Simulation summary

Within r2SCAN+rVV10, antimony-121 Mössbauer spectra of SbOF₃ (space group #63) is found to have an isomer shift at Sb nuclei (InSb standard) of 9.90 mm/s, a quadrupolar coupling constant at the Sb nucleus of 4.73 mm/s, a V_zz(Sb) of -10.8 ×10²¹ V/m² and an antimony electric field gradient (EFG) asymmetry parameter of 0.74.

Within r²SCAN, antimony-121 Mössbauer spectra of PdPt₆Sb₂ (space group #71) is found to have an isomer shift at Sb nuclei (InSb standard) of 1.37 mm/s, a quadrupolar coupling constant at the Sb nucleus of 7.55 mm/s, a V_zz(Sb) of -17.2 ×10²¹ V/m² and an antimony electric field gradient (EFG) asymmetry parameter of 0.25.

The 121Sb Mössbauer spectrum of FrKNaSb (space group P-3m1) was studied in r2SCAN+rVV10, where its isomer shift at Sb nuclei (InSb standard) equals 0.92 mm/s, its quadrupolar coupling constant at the Sb nucleus equals -0.28 mm/s, its V_zz(Sb) equals 0.64 ×10²¹ V/m² and its antimony electric field gradient (EFG) asymmetry parameter equals 0.00.

Antimony-121 Mössbauer spectra of CuSbS (space group #31) was studied in r²SCAN, where its isomer shift at Sb nuclei (InSb standard) equals -3.34 mm/s, its quadrupolar coupling constant at the Sb nucleus equals -8.48 mm/s, its V_zz(Sb) equals 19.3 ×10²¹ V/m² and its antimony electric field gradient (EFG) asymmetry parameter equals 0.40.